DFT results

Task: estimate the r2SCAN+rVV10 result for TlGdSe2 (R-3m).
Answer: average electron effective mass 1.30 m0